DFT results

orthorhombic Ti3TaSi4 (Pmmm) / PBEsol / conventional cell volume 116.5 Å³ / number of atoms in the cell 8
orthorhombic MgCd2FeSn2O8 (P2221) / r²SCAN+U / conventional cell volume 359.5 Å³ / number of formula units Z 2 / volume per atom 12.84 Å³
pyrochlore silver antimonate / HSE06+D3 / conventional cell volume 1065 Å³ / number of atoms in the cell 80
hexagonal ScZrS3 (P-6c2) / HSE06 / conventional cell volume 218.1 Å³ / number of formula units Z 2
hexagonal TiCoSi (P-62m) / r²SCAN+rVV10 / conventional cell volume 114.8 Å³ / number of atoms in the cell 9
tetragonal NaCd2AlS4 (I-42m) / PBEsol / conventional cell volume 377.4 Å³ / number of atoms in the cell 16
Ba2Zn4Si3GeO14 (Pm) / PBEsol / conventional cell volume (24 atoms) 342.7 Å³
hexagonal Ti3Si (P63/mmc) / r²SCAN / conventional cell volume (8 atoms) 123.5 Å³
Zr2NH2 (P-3m1) / r²SCAN / conventional cell volume 51.20 Å³ / number of formula units Z 1
hexagonal MoAl5 (P6322) / EAM (force field) / conventional cell volume (Z = 2) 204.5 Å³
monoclinic yttrium disilicide (C2/m) / r²SCAN / conventional cell volume (12 atoms) 237.6 Å³
hexagonal Mg3CuGa3Ge2 (P-62m) / PBEsol / conventional cell volume 155.9 Å³ / number of formula units Z 1
orthorhombic magnesium metasilicate (Ibam) / PET-OMat-S (machine-learned potential) / conventional cell volume 574.9 Å³ / number of formula units Z 8 / volume per atom 14.37 Å³
tetragonal Sn2GeSiO8 (I-4) / PBEsol / conventional cell volume 242.1 Å³ / number of atoms in the cell 24
rhombohedral KMoO2 (R-3m) / r²SCAN+U / conventional cell volume (hexagonal axes) 165.4 Å³ / number of atoms in the cell 12
tetragonal W3VGeSi7 (P4mm) / rVV10 / conventional cell volume 167.1 Å³ / number of atoms in the cell 12
hexagonal PtAu (P63/mmc) / PET-MAD-S 1.6 (machine-learned potential) / conventional cell volume 65.64 Å³ / number of atoms in the cell 4
tetragonal Sc2Rh4PbBi (P4/mmm) / PBEsol / conventional cell volume (Z = 1) 134.8 Å³
orthorhombic Ag2BrCl (Amm2) / vdW-DF-cx / conventional cell volume 176.0 Å³ / number of formula units Z 2 / volume per atom 22.00 Å³
cubic IrRhZnIn (P-43m) / MACE-MPA-0 (machine-learned potential) / conventional cell volume 247.8 Å³ / number of atoms in the cell 16 / volume per atom 15.49 Å³
tetragonal KLi2P2 (I4/mmm) / r²SCAN / conventional cell volume (Z = 2) 194.6 Å³
tetragonal CdHg3Te4 (I-42m) / vdW-DF2 / conventional cell volume 650.2 Å³ / number of formula units Z 2
monoclinic AgZnGaS3 (Cm) / SevenNet-0 (machine-learned potential) / conventional cell volume 258.6 Å³ / number of formula units Z 2
CdBe3Se4 (Pmn21) / r²SCAN+rVV10 / conventional cell volume (16 atoms) 311.2 Å³ / volume per atom 19.45 Å³